Formula, Symmetry, Functional, Result
Ag2CuSiSe4, I-4, r2SCAN, EF-referenced center of mass of the occupied Se 4p partial DOS -3.10 eV
U3AgRb2Se8, Cm, r²SCAN+rVV10, EF-referenced center of mass of the occupied U 5f partial DOS -1.00 eV; number of 4p electrons per selenium atom in filled states 4.5; EF-referenced center of mass of the occupied Se 4p partial DOS -2.45 eV
Hf2GaBi3, P-4m2, r2SCAN, EF-referenced center of mass of the occupied Bi 6s partial DOS -11.06 eV; number of 6p electrons per bismuth atom in filled states 3.3; EF-referenced center of mass of the occupied Bi 6p partial DOS -2.83 eV
Ti4GaSe8, R-3m, r2SCAN, EF-referenced center of mass of the occupied Se 4p partial DOS -3.39 eV
Zn3NpP3, P63/mmc, r2SCAN, EF-referenced center of mass of the occupied P 3p partial DOS -3.52 eV
In3Sc4Y2C3, C2/c, r2SCAN, EF-referenced center of mass of the occupied C 2p partial DOS -1.90 eV
CaLa5Sb6, C2/m, r²SCAN+rVV10, EF-referenced center of mass of the occupied Sb 5p partial DOS -1.19 eV
Cu2La2P3, C2/m, r2SCAN, EF-referenced center of mass of the occupied P 3p partial DOS -3.21 eV